Calculated properties

cubic Mo2Zn3Ga in P4132 / DFT (r2SCAN) / magnetization M: 0.00 Bohr magnetons per atom
LaCr2As2 in I4/mmm / r²SCAN+rVV10 / formation energy per atom: -0.83 eV/atom
monoclinic LiLu2RuO6 in P21/c, uniaxially strained by -1.6% along [010] / PET-OMat-S (machine-learned potential) / strain-induced change in total energy: 1.569 meV/atom / uniaxial stress (tension positive): -2.758 GPa
rhombohedral In4B6O15 in R3 / DFT (r2SCAN) / hull distance: 100 meV/atom / cohesive energy: 5.81 eV/atom / crystallographic density D_x: 3.85 g/cm^3
trigonal ZrTi3C2 in P-3m1 / MS-PBEl / DOS within ~0.4 eV of E_F: 0.794 states/eV per atom
SrCuCr2O8 in P-1 / DFT (r2SCAN) / hull distance: 61 meV/atom / cohesive energy: 4.89 eV/atom / crystallographic density D_x: 4.26 g/cm^3
orthorhombic Cs5Nb2S4Br9 in Immm / r²SCAN+rVV10 shifted to the HSE06 gap / long-wavelength limit of the optical refractive index n_∞: 1.99 / electronic contribution to the dielectric constant: 3.95 / refractive index at 589 nm: 2.07 / birefringence in the long-wavelength limit: 0.088 / double refraction for 589 nm light: 0.127 / Abbe coefficient: 15
orthorhombic Sr3Ag8In3 in Immm / DFT (r2SCAN) / real part of the relative permittivity at 633 nm: -15 / imaginary part of the dielectric function at 633 nm: 13
monoclinic Ge2TeS in P21/c / r²SCAN+rVV10 / formation energy per atom: -0.12 eV/atom
triclinic Mo3BN5 in P1 / DFT (r2SCAN) / V/N: 10.9 Å³ per atom
hexagonal HfCu2Zn3 in P6/mmm / DFT (r2SCAN) / interband imaginary permittivity ε″ at 0.5 eV: 70 / interband imaginary permittivity ε″ at 0.75 eV: 70 / interband imaginary permittivity ε″ at 1 eV: 40 / interband imaginary permittivity ε″ at 1.25 eV: 29 / interband imaginary permittivity ε″ at 1.5 eV: 22 / interband imaginary permittivity ε″ at 2 eV: 15
tetragonal Ta5Pd2 in I4/mmm / DFT (r2SCAN) / lightness (L*): 77 / CIELAB a*: -3 / color parameter b*: 0.00 / colour coordinate C* (CIELAB): 3